Calculated properties

BaPbGa4O8 (No. 44) | r²SCAN | Ga-site Vzz: 2.70 ×10²¹ V/m² | ηQ(Ga): 0.88 | Ga NQCC (absolute value): 11.1 MHz | highest nuclear quadrupole resonance frequency of gallium: 6.25 MHz
Ba2BiAs2 (No. 71) | r2SCAN+rVV10 | Ba-site Vzz: 4.74 ×10²¹ V/m² | ηQ(Ba): 0.11 | Ba NQCC (absolute value): 27.0 MHz | highest nuclear quadrupole resonance frequency of barium: 13.5 MHz | Bi-site Vzz: -127 ×10²¹ V/m² | ηQ(Bi): 0.04
Mg6NiSn (No. 101) | r²SCAN | Sn-site Vzz: -6.48 ×10²¹ V/m² | ηQ(Sn): 0.86
Fe3Ru (No. 59) | r²SCAN | Ru-site Vzz: -2.40 ×10²¹ V/m² | ηQ(Ru): 0.47 | Ru NQCC (absolute value): 26.7 MHz | highest nuclear quadrupole resonance frequency of ruthenium: 7.70 MHz
ScPtCuAu (No. 119) | r²SCAN | Sc-site Vzz: -1.52 ×10²¹ V/m² | ηQ(Sc): 0.00 | Sc NQCC (absolute value): 8.07 MHz | highest nuclear quadrupole resonance frequency of scandium: 1.73 MHz | Cu-site Vzz: -4.08 ×10²¹ V/m² | ηQ(Cu): 0.00
Mg2ScCr3Se8 (R-3m) | r²SCAN | Mg-site Vzz: -0.078 ×10²¹ V/m² | ηQ(Mg): 0.00 | Mg NQCC (absolute value): 0.377 MHz | highest nuclear quadrupole resonance frequency of magnesium: 0.113 MHz | Sc-site Vzz: -0.74 ×10²¹ V/m² | ηQ(Sc): 0.00
Ba2Au3Zn5 (No. 72) | r²SCAN | Ba-site Vzz: 1.33 ×10²¹ V/m² | ηQ(Ba): 0.95 | Ba NQCC (absolute value): 7.59 MHz | highest nuclear quadrupole resonance frequency of barium: 4.32 MHz
Ce2O(AsO4)2 (No. 64) | r²SCAN | Ce-site Vzz: -10.7 ×10²¹ V/m² | ηQ(Ce): 0.25 | As-site Vzz: 4.50 ×10²¹ V/m² | ηQ(As): 0.42 | As NQCC (absolute value): 33.9 MHz | highest nuclear quadrupole resonance frequency of arsenic: 17.4 MHz
Mg2AgGa2 (No. 12) | r²SCAN | Ag-site Vzz: 7.09 ×10²¹ V/m² | ηQ(Ag): 0.28
CsBa2BiO5 (No. 71) | r²SCAN | Cs-site Vzz: 18.1 ×10²¹ V/m² | ηQ(Cs): 0.32 | Cs NQCC (absolute value): 1.50 MHz | highest nuclear quadrupole resonance frequency of cesium: 0.319 MHz | Ba-site Vzz: 7.60 ×10²¹ V/m² | ηQ(Ba): 0.68
K2LiCrSe4 (No. 70) | r2SCAN+rVV10 | K-site Vzz: 0.89 ×10²¹ V/m² | ηQ(K): 0.28 | K NQCC (absolute value): 1.30 MHz | highest nuclear quadrupole resonance frequency of potassium: 0.659 MHz | Li-site Vzz: -0.04 ×10²¹ V/m² | ηQ(Li): 0.23
Sr2CuZn2 (No. 12) | r²SCAN | Cu-site Vzz: 3.69 ×10²¹ V/m² | ηQ(Cu): 0.03 | Cu NQCC (absolute value): 19.6 MHz | highest nuclear quadrupole resonance frequency of copper: 9.82 MHz
Zr2FePtBi2 (No. 122) | r²SCAN | Bi-site Vzz: -20.9 ×10²¹ V/m² | ηQ(Bi): 0.73 | Bi NQCC (absolute value): 213 MHz | highest nuclear quadrupole resonance frequency of bismuth: 33.9 MHz
Sc3Mg2Al (P-3m1) | r²SCAN | Mg-site Vzz: -0.02 ×10²¹ V/m² | Al-site Vzz: 0.19 ×10²¹ V/m² | ηQ(Al): 0.00 | Al NQCC (absolute value): 0.674 MHz | highest nuclear quadrupole resonance frequency of aluminum: 0.202 MHz
Fr2TlInF6 (No. 225) | r²SCAN | Fr-site Vzz: 0.00 ×10²¹ V/m² | Tl-site Vzz: 0.00 ×10²¹ V/m² | In-site Vzz: 0.00 ×10²¹ V/m² | F-site Vzz: 7.46 ×10²¹ V/m² | ηQ(F): 0.00
BaAg2SnTe3S (No. 1) | r2SCAN+rVV10 | Ba-site Vzz: 2.52 ×10²¹ V/m² | ηQ(Ba): 0.39 | Ba NQCC (absolute value): 14.4 MHz | highest nuclear quadrupole resonance frequency of barium: 7.38 MHz | Sn-site Vzz: 2.60 ×10²¹ V/m² | ηQ(Sn): 0.11